First-principles data

Calculations on BaSn5S6 (Pmn21) with r2SCAN+rVV10 yield a conventional cell volume (Z = 2) of 619.0 Å³.
Calculations on V6AlSn (Pm-3) with PBEsol yield a unit cell volume of 112.5 Å³ and a number of formula units Z of 1.
With r²SCAN, we obtain for calcium bromide (Pnma) a conventional cell volume (12 atoms) of 342.5 Å³.
Calculations on MgPd5In4 (P4/mmm) with r²SCAN yield a unit cell volume (10 atoms) of 171.3 Å³.
With HSE06, we obtain for Rh2Cu (I4/mmm) a cell volume V of 79.03 Å³, a number of formula units Z of 2 and a volume per atom of 13.17 Å³.
Calculations on Ir2NiCu3 (P-3m1) with MACE-MPA-0 (machine-learned potential) yield a unit-cell volume of 77.32 Å³ and a number of atoms in the cell of 6.
Calculations on WMo2ReSe8 (Pm) with rVV10 yield a unit cell volume of 254.3 Å³, a number of formula units Z of 1 and a volume per atom of 21.19 Å³.
Calculations on phosphorus pentoxide (R3c) with r²SCAN yield a unit cell volume (hexagonal axes) of 1454 Å³ and a number of atoms in the cell of 84.
With HSE06, we obtain for TaGe (Cmmm) a conventional cell volume of 145.1 Å³, a number of atoms in the cell of 8 and a volume per atom of 18.14 Å³.
Calculations on La2MnRu3As4 (P-4m2) with PBEsol yield a volume of the unit cell of 180.6 Å³ and a number of formula units Z of 1.
Calculations on L12 Cu3Au (Pm-3m) with PBE yield a unit cell volume of 54.00 Å³ and a number of formula units Z of 1.
Calculations on Sr2PdH4 (I4/mmm) with PET-MAD-S 1.6 (machine-learned potential) yield a volume of the conventional unit cell (14 atoms) of 207.7 Å³.
With r2SCAN+rVV10, we obtain for BiRhSe (Pbca) a unit-cell volume of 513.1 Å³ and a number of atoms in the cell of 24.
Calculations on Na3Sc2AlSb3H3 (R3) with HSE06 yield a cell volume V (hexagonal axes) of 805.6 Å³, a number of formula units Z of 3 and a volume per atom of 22.38 Å³.
Calculations on TiAg4 (I4/m) with SevenNet-l3i5 (machine-learned potential) yield a volume of the unit cell of 176.3 Å³, a number of atoms in the cell of 10 and a volume per atom of 17.63 Å³.
Calculations on Bi8NiIn3Nb4O28 (P1) with r²SCAN yield a unit cell volume of 627.0 Å³ and a number of atoms in the cell of 44.